Simulation summary

DFT (r2SCAN) predicts that AsCu3Re6S7Te3Zn (space group R3c) has a magnetic moment per formula unit of 0.00 μB.